Task: estimate the DFT-PBEsol result for a neutral Au vacancy (site 5 of 5) in PtAu15 (space group P-6m2) (32-atom cell, Pt-rich).
Answer: energy of formation 0.68 eV

Q: What does DFT-r2SCAN give for W$_2$NiCu (space group I$\bar{4}$m2, tetragonal)?
A: The mass density is 14.99 g/cc, the formation energy with respect to competing phases is 376 meV per atom, the cohesive energy is 5.77 eV/atom and the electronic density of states at the Fermi level N(E$_F$) is 1.07 per eV per atom.